Calculated properties

LiNa2Se4U (space group Fmmm, No. 69)
functional: r2SCAN
net spin moment: 0.00 μB per atom